Tl2PtCl6(110) on KO(010) by r2SCAN+rVV10 -> work of separation 0.404 J/m², shortest distance across 2.83 Å, interface dipole 2.93 eV
TiC(100) on LaMg2(100) by r2SCAN+rVV10 -> work of separation 2.10 J/m², shortest distance across 2.14 Å, contact potential 1.11 eV